[PET-OMAD-S (machine-learned potential)] ScHfAl4 in F-43m: unit cell volume (Z = 4) = 414.3 Å³
[r2SCAN+rVV10] Ge2RuNbO6 in R3: conventional cell volume (hexagonal axes, 30 atoms) = 413.5 Å³, volume per atom = 13.78 Å³
[DFT-r2SCAN] tetragonal Mo2B in I4/mcm: cell volume (Z = 4) = 145.7 Å³
[DFT-r2SCAN] dolomite-type SrSn(BO3)2 in R-3: volume of the unit cell (hexagonal axes, Z = 3) = 357.6 Å³
[DFT-r2SCAN] Ti5Cu3Ga2 in P3m1: volume of the unit cell = 152.6 Å³, number of atoms in the cell = 10
[optPBE-vdW] RuPtO4 in Cmmm: unit cell volume (12 atoms) = 133.0 Å³
[MACE-MPA-0 (machine-learned potential)] AgHP2O6 in R32: unit-cell volume (hexagonal axes) = 251.0 Å³, number of formula units Z = 3
[r2SCAN+rVV10] RaHfSeS2 in I4/mcm: unit-cell volume = 519.2 Å³, number of atoms in the cell = 20
[DFT-HSE06] Sr2Sb2O2S3 in C2/m: unit cell volume (18 atoms) = 395.9 Å³
[DFT-PBE] spinel MgAl2S4: conventional cell volume (56 atoms) = 1073 Å³
[SevenNet-0 (machine-learned potential)] Al5PAs4 in I-4: unit cell volume = 458.7 Å³, number of formula units Z = 2, volume per atom = 22.94 Å³
[HSE06+D3] Sr2SeBr2 in P-3m1: unit cell volume = 162.2 Å³, number of atoms in the cell = 5, volume per atom = 32.45 Å³
[DFT-r2SCAN] RuCu2AlSi in P4/mmm: unit cell volume = 122.9 Å³, number of atoms in the cell = 10
[PET-OMat-S (machine-learned potential)] SrMgAg in Fmmm: cell volume V = 694.9 Å³, number of atoms in the cell = 24
[DFT-r2SCAN] Mn3NiRh12 in P4/mmm: unit cell volume = 217.0 Å³, number of atoms in the cell = 16, volume per atom = 13.56 Å³
[BLYP] Mg2TiCu in I4/mmm: volume of the conventional unit cell (16 atoms) = 292.2 Å³, volume per atom = 18.26 Å³
[r2SCAN+rVV10] Pb3Zr2O7 in I4/mmm: unit cell volume = 360.1 Å³, number of atoms in the cell = 24, volume per atom = 15.01 Å³
[DFT-HSE06] BaHfS4 in C2/c: conventional cell volume (Z = 4) = 716.3 Å³
[WC] RbLi2Bi in R-3m: unit cell volume (hexagonal axes) = 374.2 Å³, number of formula units Z = 3
[BEEF-vdW] RbZnP in P-6m2: conventional cell volume = 82.67 Å³, number of formula units Z = 1
[CHGNet 0.3.0 (machine-learned potential)] L12 MgAg3: unit cell volume (4 atoms) = 72.54 Å³
[DFT-r2SCAN] Cu in Fm-3m: cell volume = 45.76 Å³, number of atoms in the cell = 4, volume per atom = 11.44 Å³
[DFT-PBEsol] Ca2NiPdO6 in R3: conventional cell volume (hexagonal axes) = 352.4 Å³, number of atoms in the cell = 30
[DFT-r2SCAN] Cu9Ag in Pmmm: cell volume = 120.7 Å³, number of formula units Z = 1